Mo1 Sc1 Si1 (Pnma) was studied in anisotropic Eliashberg theory in PBEsol, where its critical temperature within the anisotropic Migdal–Eliashberg formalism equals 0.0 K.